DFT results

At the SevenNet-0 (machine-learned potential) level, AlNbZrC (space group P6̄m2, no. 187) (remark: without LO-TO splitting) shows an ω_max(Γ) of 527 cm-1.